First-principles data

DFT-HSE06 predicts that lanthanum copper manganese oxide (La2CuMnO6) (C2/m) has a sizes of the largest moments within atomic spheres (Mn) of 2.68 μB and a sizes of the largest moments within atomic spheres (Cu) of 0.75 μB.

DFT-HSE06 predicts that copper ruthenium oxide (Cu2RuO5) (P4mm) has a sizes of the largest moments within atomic spheres (Cu) of 0.71 μB.

DFT-HSE06 predicts that cobalt aluminum oxide (CoAl2O4) (P3m1) has a sizes of the largest moments within atomic spheres (Co) of 2.57 μB. In experiments on CoAl2O4 (spinel, Fd-3m), the ordered moment is 1.9 μB (for Co, collinear, along [001]).

DFT-HSE06 gives Ce(HCO2)3 (R3m) a sizes of the largest moments within atomic spheres (Ce) of 0.95 μB.

DFT-HSE06 predicts that barium indium tin oxide (Ba3InSn2O9) (P-3m1) has a sizes of the largest moments within atomic spheres (O) of 0.15 μB.

DFT-HSE06 predicts that barium scandium indium oxide (Ba2ScInO6) (Fm-3m) has a sizes of the largest moments within atomic spheres (O) of 0.35 μB.

DFT-HSE06 predicts that sodium nickel cobalt fluoride (NaNi2CoF8) (Cmmm) has a sizes of the largest moments within atomic spheres (Co) of 3.20 μB and a sizes of the largest moments within atomic spheres (Ni) of 1.74 μB.

DFT-HSE06 gives strontium tantalum vanadium oxide (Sr4TaVO8) (Cmmm) a sizes of the largest moments within atomic spheres (V) of 1.49 μB.

DFT-HSE06 predicts that AlTa4Te6Se2 (Imm2) has a sizes of the largest moments within atomic spheres (Ta) of 0.18 μB.

DFT-HSE06 predicts that Cs2CrI2Cl2 (Cmce) has a sizes of the largest moments within atomic spheres (Cr) of 3.49 μB.

DFT-HSE06 predicts that SrCeO2I (Cmcm) has a sizes of the largest moments within atomic spheres (Ce) of 0.92 μB.

DFT-HSE06 predicts that CaMgMnCl6 (P42nm) has a sizes of the largest moments within atomic spheres (Mn) of 4.52 μB.

DFT-HSE06 gives potassium barium yttrium fluoride (K2BaYF8) (I-4m2) a sizes of the largest moments within atomic spheres (F) of 0.13 μB.

DFT-HSE06 gives RbPdI2Br6 (P1) a sizes of the largest moments within atomic spheres (Pd) of 0.48 μB and a sizes of the largest moments within atomic spheres (Br) of 0.12 μB.

DFT-HSE06 predicts that calcium manganese fluoride (Ca4MnF10) (R-3m) has a sizes of the largest moments within atomic spheres (Mn) of 4.37 μB.

DFT-HSE06 predicts that scandium molybdenum fluoride (ScMoF6) (Fm-3m) has a sizes of the largest moments within atomic spheres (Mo) of 1.75 μB.